| compound | symmetry | theory | μ₀M_spin [T] |
|---|---|---|---|
| VF3 | P21/c | r²SCAN with spin–orbit coupling | 0.47 |
| Fe2Ni6Rh | C2/m | r²SCAN with spin–orbit coupling | 1.29 |